formula & space group & functional & unit cell volume (hexagonal axes, Z = 3) [Å³] \\
\hline
BaBi₂O₄ & No. 166 & r2SCAN+D4 & 427.7 \\